With r²SCAN, we obtain for the yttrium zirconium nitride Y2Zr2N3 (C2/m) a min. internuclear distance of 2.237 angstrom.

Calculations on the barium titanium selenide Ba2Ti3Se8 (C2/m) with r²SCAN yield a min. internuclear distance of 2.501 angstrom.